First-principles data

compound & symmetry & functional & result \\
\hline
CaAuSb & P63mc & r2SCAN meta-GGA & bulk modulus 50 GPa \\
Hg2CdTe2S & Cmc21 & HSE06 with spin–orbit coupling & undoped conductivity over relaxation time (c, 300 K) 0.00011 ×10¹⁸ per Ω m s; undoped conductivity over relaxation time (c, 600 K) 0.033 ×10¹⁸ per Ω m s; undoped conductivity over relaxation time (c, 900 K) 0.27 ×10¹⁸ per Ω m s \\
Ba3Pd2Ga9 & Immm & r2SCAN meta-GGA & plasma frequency 3.30 eV; rms Fermi velocity 5.03 ×10⁵ m/s; resistivity times mean free path 25.1 ×10⁻¹⁶ Ω m²; lowest plasma frequency 3.03 eV; highest plasma frequency 3.69 eV; resistivity times mean free path along best axis 21.7 ×10⁻¹⁶ Ω m² \\
LaYRhZn & F-43m & r2SCAN meta-GGA & plasma frequency 4.74 eV; rms Fermi velocity 5.89 ×10⁵ m/s; resistivity times mean free path 12.9 ×10⁻¹⁶ Ω m² \\